Simulation summary

| Crystal | Symmetry | Theory | Result |
|---|---|---|---|
| Be3(PO4)2 | R3 | r2SCAN | cell volume (hexagonal axes) 1114 Å³; number of atoms in the cell 117; volume per atom 9.520 Å³ |
| Ba2GeAs4 | I-42d | r²SCAN+rVV10 | unit cell volume (Z = 4) 822.1 Å³; volume per atom 29.36 Å³ |
| Ag2MoO4 | Pnma | r²SCAN+rVV10 | unit-cell volume 408.0 Å³; number of formula units Z 4 |
| Ca₁₀Cr₆BO₂₆ | P1̄, #2 | r2SCAN | unit-cell volume 564.6 Å³; number of formula units Z 1 |
| ScInN₂ | Cmmm, #65 | PET-OMAD-S (machine-learned potential) | cell volume V 285.7 Å³; number of atoms in the cell 24; volume per atom 11.90 Å³ |
| W₃Hf₅Si₆Ge₂ | Pmm2, #25 | PBEsol | unit cell volume 263.7 Å³; number of atoms in the cell 16; volume per atom 16.48 Å³ |
| CsCuCl₂ | I4̄m2, #119 | r²SCAN+rVV10 | unit cell volume (8 atoms) 206.2 Å³ |
| PtNi₃B₂ | Fmm2, #42 | PBEsol | cell volume 227.0 Å³; number of formula units Z 4 |
| Mg2Rh4ZnSi | P4/mmm | PBEsol | cell volume 107.2 Å³; number of atoms in the cell 8; volume per atom 13.40 Å³ |
| Ga₂MoWO₈F₂ | P4̄m2, #115 | r²SCAN+D3(BJ) | unit cell volume (14 atoms) 181.3 Å³; volume per atom 12.95 Å³ |
| CdZn₄Te₅ | R3m, #160 | r²SCAN+rVV10 | volume of the conventional unit cell (hexagonal axes, 30 atoms) 883.8 Å³ |
| SnGeSeTe | P2₁/m, #11 | rVV10 | volume of the conventional unit cell 238.7 Å³; number of formula units Z 2 |